First-principles data

## CuCo4InSe8 (F-43m, No. 216)
HSE06 results
calculated energy band gap: 0.88 eV